| crystal | symmetry | method | mean E_vac for a set of vacancies [eV] |
|---|---|---|---|
| tetragonal BaAl4 | #139 | r2SCAN | 1.38 |